DFT results

lanthanum aluminate (space group I4/mcm, tetragonal)
functional: DFT-r2SCAN
per-atom electron population of the occupied O(2p) states: 5.0
O 2p-band center vs. VBM (occupied states): -2.18 eV

CeNb2O7Rb2 (space group Cmcm, orthorhombic)
functional: r2SCAN+U
per-atom electron population of the occupied Nb(4d) states: 2.7
centre of gravity of the occupied Nb 4d states with respect to the Fermi energy: -6.44 eV
per-atom electron population of the occupied O(2p) states: 4.9
centre of gravity of the occupied O 2p states with respect to the Fermi energy: -5.70 eV

CaY7 (space group Fm-3m, cubic)
functional: DFT-r2SCAN
per-atom electron population of the occupied Y(4d) states: 2.1
centre of gravity of the occupied Y 4d states with respect to the Fermi energy: -0.91 eV

Au2Te2Y5 (space group Cmce, orthorhombic)
functional: r2SCAN+rVV10
per-atom electron population of the occupied Y(4d) states: 2.1
centre of gravity of the occupied Y 4d states with respect to the Fermi energy: -2.22 eV
per-atom electron population of the occupied Au(5d) states: 9.4
centre of gravity of the occupied Au 5d states with respect to the Fermi energy: -5.09 eV
per-atom electron population of the occupied Te(5s) states: 1.7
centre of gravity of the occupied Te 5s states with respect to the Fermi energy: -12.38 eV

alpha-ThSi2-type americium disilicide
functional: DFT-r2SCAN
per-atom electron population of the occupied Am(6d) states: 2.3
centre of gravity of the occupied Am 6d states with respect to the Fermi energy: -3.51 eV
per-atom electron population of the occupied Am(5f) states: 6.6
centre of gravity of the occupied Am 5f states with respect to the Fermi energy: -0.79 eV
per-atom electron population of the occupied Si(3p) states: 2.7
centre of gravity of the occupied Si 3p states with respect to the Fermi energy: -3.96 eV

Al5Ir6Nb (space group Immm, orthorhombic)
functional: DFT-r2SCAN
per-atom electron population of the occupied Nb(4d) states: 4.0
centre of gravity of the occupied Nb 4d states with respect to the Fermi energy: -4.41 eV
per-atom electron population of the occupied Ir(5d) states: 8.1
centre of gravity of the occupied Ir 5d states with respect to the Fermi energy: -3.71 eV
per-atom electron population of the occupied Al(3p) states: 2.2
centre of gravity of the occupied Al 3p states with respect to the Fermi energy: -5.11 eV

Ni7Rh2Y3 (space group R-3m, rhombohedral)
functional: DFT-r2SCAN
per-atom electron population of the occupied Y(4d) states: 2.2
centre of gravity of the occupied Y 4d states with respect to the Fermi energy: -2.66 eV
per-atom electron population of the occupied Ni(3d) states: 8.8
centre of gravity of the occupied Ni 3d states with respect to the Fermi energy: -1.93 eV
per-atom electron population of the occupied Rh(4d) states: 8.4
centre of gravity of the occupied Rh 4d states with respect to the Fermi energy: -2.66 eV

Al2Ti (space group I41/amd, tetragonal)
functional: DFT-r2SCAN
per-atom electron population of the occupied Ti(3d) states: 3.1
centre of gravity of the occupied Ti 3d states with respect to the Fermi energy: -1.74 eV
per-atom electron population of the occupied Al(3p) states: 2.3
centre of gravity of the occupied Al 3p states with respect to the Fermi energy: -3.68 eV